{"compound": "Heusler Pd2HfAl", "method": "r²SCAN", "magnetic moment [μ_B/atom]": 0.00}